Q: What does HSE06 give for Mg3ZnO4 (magnesium zinc oxide) (Cmmm) (fixed Mg3MnO4 cell)?
A: The calculated electronic band gap is 5.02 eV.

Q: What does r2SCAN give for the Cu host with Y solute?
A: The slope of SFE versus solute concentration is -4.246 mJ/m² per at.%, the stacking-fault formation energy per unit area in the pure metal is 51.074 mJ/m² and the excess volume per solute atom is 16.639 Å³.

Q: What does PBEsol give for MgZnTe2 (magnesium zinc telluride) (I-42d) ((110) biaxial strain, ε = -1%)?
A: The cell volume per atom is 30.2 Å3/atom.

Q: What does r2SCAN+rVV10 give for recoil-free γ-ray resonance absorption by antimony-121 in PrAgSb2 (praseodymium silver antimonide) (P4/nmm)?
A: The average isomer shift relative to InSb is -0.06 mm/s.

Task: estimate the r2SCAN+rVV10 result for an iridium(100)/ε-GaSe(0001) stack.
Answer: shortest interatomic distance across the interface 2.49 Å and potential step due to the interface dipole 1.29 eV

Task: estimate the r2SCAN result for intermetallic TaNb5 (Cmmm).
Answer: NN Nb–Nb separation 2.84 Å and minimum Ta–Nb interatomic distance 2.85 Å

Q: What does r2SCAN give for Sr2Rh2Al (Immm)?
A: The modulus of rigidity (G) is 27.2 GPa, the Young's modulus is 70.8 GPa, the ν is 0.30, the calculated density is 5.87 g/cc, the B is 58.0 GPa and the AU is 0.37.

Task: estimate the HSEsol result for a neutral C vacancy (5-fold site) in CsNaC2 (Pbcm) (32-atom cell) (remark: doubtful: differences from other cells or methods may come from unequal k-meshes, smearings or other settings).
Answer: largest on-site spin moment 1.439 Bohr magnetons

Task: estimate the r2SCAN result for intermetallic Y3Mg2Au3Cd (Amm2).
Answer: density of electronic states at εF 0.67 per eV per atom

Q: What does r2SCAN give for Ca2Ir2Cu (Immm)?
A: The real part of the dielectric function at 633 nm is -0.75 and the imaginary dielectric function ε2(633 nm) is 9.5.

Task: estimate the r2SCAN with HSE06 band edges result for a Sr atom occupying an Ag lattice site (Sr_Ag) in AgBiF4 (silver bismuth fluoride) (P4/mmm) (under the most favorable growth conditions for the defect).
Answer: defect formation enthalpy with the Fermi energy at midgap 0.79 eV

Task: estimate the r2SCAN result for Cs2TcClF5 (I4mm).
Answer: formation energy relative to the convex hull 27 meV per atom, cohesive energy (E_coh) 4.15 eV/atom and calculated density 4.06 g/cc

Task: estimate the r2SCAN+rVV10 with HSE06 band edges result for a vacant Ca site (Va_Ca) in Ca4As3 (calcium arsenide) (Pbam) (most favourable growth environment for this defect, position 8i, (x, y, z) = (0.09, 0.74, 0.27)) (remark: further charges may be stable).
Answer: defect formation enthalpy with the Fermi energy at midgap 1.63 eV

Task: estimate the r2SCAN result for intermetallic Pd5Pt6Zn (Immm).
Answer: net magnetization 0.00 μB per atom

Task: estimate the r2SCAN result for glassy Hf0.53Mg0.47O1.53 (remark: a learned potential made the glass).
Answer: static dielectric constant ε0 16.427

Task: estimate the r2SCAN + spin-orbit coupling result for n-type conduction in In7AlAs8 (indium aluminum arsenide) (F-43m) (remark: The undoped crystal's own electrons and holes change the coefficient by 10 μV/K or more up to 10¹⁸ per cm³ at 900 K, and the second set's often at heavier doping and lower temperature too. Those values hang on the gap, and on giving electrons and holes the same relaxation time. r2SCAN usually makes a gap too narrow. HSE06 gives these bands a gap of 0.63 eV).
Answer: Seebeck coefficient at 300 K and a carrier concentration of 1e+18 cm⁻³ -100 μV K⁻¹ and Seebeck coefficient at 300 K and a carrier concentration of 1e+19 cm⁻³ -35 μV K⁻¹

Q: What does HSE06+BSE give for Ca2MoSeO8 (I-4) ([110], [001] shear strain component = +3.6%)?
A: The binding energy of the first direct exciton is 2.034 eV, the energy of the first bright exciton is 4.828 eV and the index of refraction at 589 nm (excitons included) is 1.979.

Task: estimate the r2SCAN result for Zr4TiN5 (R-3m).
Answer: bulk modulus K 265 GPa

Task: estimate the r2SCAN result for Ta6Nb5Au (Immm).
Answer: reflectance at a wavelength of 450 nm 52 %, reflectance at a wavelength of 550 nm 59 %, reflectance at a wavelength of 633 nm 66 % and reflectance at a wavelength of 650 nm 66 %

Q: What does r2SCAN+rVV10 give for intermetallic RhNi2Sn (P4/mmm)?
A: The cell volume per atom is 13.4 Å3/atom.

Q: What does r2SCAN+rVV10 give for Ag4HfTe4 (silver hafnium telluride) (I-42m) (remark: without LO-TO splitting)?
A: The highest-frequency Γ mode without LO–TO splitting is 189 cm-1.

Q: What does r2SCAN+rVV10 give for Cs2BaPbCl6 (cesium barium lead chloride) (P21/c)?
A: The calculated density is 3.74 g/cc and the cohesive energy (E_coh) is 3.73 eV/atom.

Task: estimate the r2SCAN result for intermetallic Ti2V2Ni (I4/mmm).
Answer: unscreened Drude ħω_p 3.33 eV, lowest volume plasmon energy Ep 15.93 eV, plasmonic figure of merit −ε′/ε″ at 633 nm 0.19, solar absorptance of an opaque sample 38 %, T_vis of a 10 nm film 22 % and average interband ε₂ between 800 and 2500 nm 54

Q: What does r2SCAN give for MnTi6S12 (manganese titanium sulfide) (C2/m)?
A: The ΔHf is -1.51 eV/atom.

Q: What does PET-OMat-S (machine-learned potential) give for intermetallic Y3IrCu2Al3 (P-62m)?
A: The Voigt–Reuss–Hill shear modulus is 31.13 GPa, the Hill-averaged Young's modulus is 83.29 GPa, the c11 is 121.9 GPa, the c12 is 51.49 GPa, the c13 is 79.16 GPa and the c33 is 110.8 GPa.

Task: estimate the r2SCAN result for C15 UAl2.
Answer: U 6d partial density of states at the Fermi level per eV per U atom 0.77, U 5f partial density of states at the Fermi level per eV per U atom 1.16 and Al 3p partial density of states at the Fermi level per eV per Al atom 0.23

Task: estimate the LDA result for intermetallic CoMn3Ni4 (P4/mmm) (+2.4% [110] uniaxial strain, lateral dimensions fixed) (remark: not the ground state).
Answer: net magnetization 0.92 μB per atom

Task: estimate the r2SCAN result for Sr3Cu2Cd2P4 (strontium copper cadmium phosphide) (P-3m1).
Answer: mean Bader charge on strontium atoms 1.44 e, mean Bader charge on copper atoms -0.04 e, mean Bader charge on cadmium atoms 0.55 e and mean Bader charge on phosphorus atoms -1.33 e

Q: What does r2SCAN give for MgZr3N (magnesium zirconium nitride) (Cmcm)?
A: The abs(CQ) for N is 0.342 MHz and the highest nuclear quadrupole resonance frequency of nitrogen is 0.272 MHz.

Q: What does r2SCAN give for Ba2AgSbO6 (I4/m)?
A: The maximum phonon wavenumber is 696 cm-1, the average phonon wavenumber is 281 cm-1, the Debye temperature from the mean phonon frequency is 538 K, the width of the largest phonon bandgap is 146 cm-1, the phonon zero-point energy EZP is 52.2 meV per atom and the isochoric specific heat capacity (298 K) is 0.346 J g⁻¹ K⁻¹.

Q: What does PBE0 give for intermetallic UAl3 (Pm-3m)?
A: The ΔHf is -0.52 eV/atom.
Experiment gives it a formation enthalpy of -105.5 kJ/mol (cubic, 298 K).

Q: What does PBEsol+DMFT at 600 K with a fixed double counting give for Pd13Te2 (palladium telluride) (P-1)?
A: The magnetic-ion contribution to the states at the poorer edge of the DMFT gap (0 if there is no gap or a wide band sets it) is 0.00 %.